DFT results

C15 YbNi2 by DFT-r2SCAN → DOS(EF) 1.66 per eV per atom